First-principles data

RbAlF4 [Pmmn], temperature: 300; HSE06; component of the lattice thermal conductivity tensor along c at 300 K (DFT-HSE06, BTE): 0.82 W/mK
RaSnF6 [R-3], temperature: 300; HSE06; component of the lattice thermal conductivity tensor along c at 300 K (DFT-HSE06, BTE): 1.19 W/mK
CdInSbTe [R3m], temperature: 300; HSE06; component of the lattice thermal conductivity tensor along c at 300 K (DFT-HSE06, BTE): 6.19 W/mK
BaCa2O3 [P-3m1], temperature: 300; HSE06; component of the lattice thermal conductivity tensor along c at 300 K (DFT-HSE06, BTE): 3.28 W/mK